We ran r2SCAN on the dilute limit of Si doping in Ni$_{20}$Ga$_3$B$_6$ (nickel gallium boride) (Fm$\bar{3}$m) (remark: it replaces Ga; with a chemical potential of -1.01 eV for the replaced atom) and found that its heat of solution from its element is -1.20 eV.
We ran r²SCAN+rVV10 on BiPtTe (Pmn21) and found that its shear modulus is 30 GPa and its Young's modulus is 81 GPa.